First-principles data

With r²SCAN, we obtain for Co2CuIn (P4/mmm, No. 123) a unit cell volume of 54.40 Å³ and a number of formula units Z of 1.
Calculations on Cu8Fe2O5(PO4)4 (C2/m) with r2SCAN+U yield a unit cell volume of 832.3 Å³ and a number of formula units Z of 2.
Calculations on rhombohedral GeSe with rev-vdW-DF2 yield a unit cell volume (hexagonal axes) of 138.0 Å³ and a number of atoms in the cell of 6.
With r²SCAN, we obtain for GaAl2N3 (P31m, No. 157) a unit cell volume of 128.8 Å³ and a number of atoms in the cell of 12.
With GGA-PBE, we obtain for MnCl2 (R-3m, No. 166) a unit cell volume (hexagonal axes) of 240.6 Å³ and a number of atoms in the cell of 9.
Calculations on Zn3Cd3Se5Te (C2/m, No. 12) with PET-MAD-S 1.6 (machine-learned potential) yield a unit cell volume (Z = 2) of 538.7 Å³ and a volume per atom of 22.45 Å³.
With r²SCAN, we obtain for LaNi4ZnGa2 (R-3m, No. 166) a unit cell volume (hexagonal axes, 24 atoms) of 357.8 Å³.
With r2SCAN+D3(BJ), we obtain for Mo3S5Te (Cm, No. 8) a unit cell volume of 346.4 Å³ and a number of atoms in the cell of 18.
With r2SCAN+rVV10, we obtain for IrWSe5 (P-3m1, No. 164) a unit cell volume of 290.8 Å³, a number of atoms in the cell of 14 and a volume per atom of 20.77 Å³.
With PET-MAD-S 1.6+D3(BJ) (machine-learned potential), we obtain for Pb3Si2GeC6 (P31m, No. 157) a unit cell volume (Z = 1) of 172.6 Å³.
Calculations on HfSnTe4 (C2/m, No. 12) with rVV10 yield a unit cell volume (12 atoms) of 392.9 Å³.
Calculations on lautite (CuAsS) with HSE yield a unit cell volume (Z = 4) of 235.8 Å³.
Calculations on cohenite (Fe3C) with r²SCAN yield a unit cell volume (16 atoms) of 154.4 Å³ and a volume per atom of 9.650 Å³.
With r²SCAN, we obtain for L12 ZrPt3 (Pm-3m) a unit cell volume of 65.07 Å³ and a number of formula units Z of 1.
With TM, we obtain for Sr2HfAlO6 (Fm-3m, No. 225) a unit cell volume of 492.6 Å³, a number of formula units Z of 4 and a volume per atom of 12.32 Å³.
Calculations on Zn5Hg2S6Se (Imm2) with PET-OMat-S (machine-learned potential) yield a unit cell volume of 628.4 Å³ and a number of formula units Z of 2.
Calculations on langasite-type Ca3Al3Si2NbO14 with r²SCAN yield a unit cell volume of 272.9 Å³ and a number of atoms in the cell of 23.
With GGA-PBEsol, we obtain for MgCdTeS (Cm) a unit cell volume of 453.9 Å³, a number of atoms in the cell of 16 and a volume per atom of 28.37 Å³.
Calculations on Al4B2As3Sb3 (P3m1, No. 156) with r2SCAN+SOC yield a unit cell volume (Z = 1) of 276.9 Å³.
With SCAN, we obtain for Ti6ZnGa (Pm-3) a unit cell volume (8 atoms) of 126.2 Å³.
With GGA-PBEsol, we obtain for Nb2AsP (P-6m2, No. 187) a unit cell volume of 65.35 Å³ and a number of formula units Z of 1.
Calculations on LiAg4 (Immm) with r²SCAN yield a unit cell volume of 168.0 Å³ and a number of atoms in the cell of 10.
Calculations on NaNbN2 (R-3m, No. 166) with GGA-PBE yield a unit cell volume (hexagonal axes) of 145.3 Å³ and a number of atoms in the cell of 12.
With r²SCAN, we obtain for ZnSiO3 (R32) a unit cell volume (hexagonal axes) of 265.9 Å³, a number of formula units Z of 6 and a volume per atom of 8.865 Å³.
With MACE-MPA-0 (machine-learned potential), we obtain for TiCo5 (Cm, No. 8) a unit cell volume (12 atoms) of 139.1 Å³.
With HSE, we obtain for LaLu3Al4O12 (Im-3m) a unit cell volume of 400.6 Å³ and a number of atoms in the cell of 40.
Calculations on Na2BaTa2O7 (I4/mmm, No. 139) with r²SCAN yield a unit cell volume (24 atoms) of 327.4 Å³.
With r²SCAN, we obtain for CsCd2PCl2 (P-4m2, No. 115) a unit cell volume (Z = 1) of 182.2 Å³.
Calculations on RbGaSe2 (C2/c, No. 15) with r²SCAN yield a unit cell volume (64 atoms) of 1939 Å³ and a volume per atom of 30.29 Å³.
Calculations on Bi3GaS3Te3 (Pm, No. 6) with rev-vdW-DF2 yield a unit cell volume (Z = 1) of 295.4 Å³ and a volume per atom of 29.54 Å³.
With r²SCAN, we obtain for MnNi4Zn3 (I4/mmm) a unit cell volume of 187.8 Å³ and a number of formula units Z of 2.
With GGA-PBEsol, we obtain for KHfO3 (C2/m) a unit cell volume of 280.8 Å³ and a number of formula units Z of 4.